Simulation summary

Crystal	Symmetry	Case	Functional	Remark	net spin moment [Bohr magnetons per atom]
eta-Mo₆Fe₆C	-	-	r²SCAN	-	1.06
NbTiMn₄	F-43m	-	r²SCAN	doubtful	0.90
MnCrVO₆	P2₁	-	r²SCAN+U	-	0.00
cuprous hexafluoroantimonate (CuSbF₆)	P-31c	-	r²SCAN	-	0.00
WFe₄Pt	F-43m	-	r²SCAN	-	1.44
VPt6Sn	P4/mmm	-	r²SCAN	-	0.00
Ba2IrNiO6	Fm-3m	-	r²SCAN+rVV10	-	0.50
K₂IrBr₄Cl₂	C2/m	-	r²SCAN+rVV10	-	0.00
Rb2CdMnF6	Fm-3m	-	r²SCAN+U	-	0.00
CeIr₂Si	I4₁/amd	-	r²SCAN	-	0.00
HfAgAu	P4/mmm	-	r²SCAN	-	0.03
Cd₄SiSe₆	Cc	-	r²SCAN+rVV10	-	0.00
Y2WMnSi2C	Cm	-	r²SCAN	-	0.00
RbYPuBr₆	P-31c	-	r²SCAN+rVV10	-	0.67
V₂Mn₂Ga	Pm	-	r²SCAN	-	0.00
Fe₂CoGaN	P4/mmm	-	r²SCAN	-	1.08
CoSi	C2/m	-	r²SCAN	-	0.00
Cr₈Ru₅	-	(10-11) film, roughly 8 Å in thickness, outermost Cr sites occupied by Fe	GGA-PBEsol	-	0.14
Mn2Ga2Se5	-	sheet, two layers, parallel, Se over Ga	PBEsol+SOC	-	1.05
Ti₅Co₆Ga	Immm	-	r²SCAN	-	0.41
Ti₃NbPd₁₂	P4/mmm	-	r²SCAN	-	0.00
Ni₂AlO₂(BO₃)	Pbam	-	r²SCAN+U	-	0.00
CdFe2Te4	Pmn21	-	r²SCAN	-	0.00
CaLaMgNbO₆	P2₁	-	r²SCAN+U	-	0.00